{"compound": "orthorhombic AlPO4", "space_group": "Imm2", "method": "hybrid DFT (HSE06)", "calculated min. direct gap [eV]": 5.94}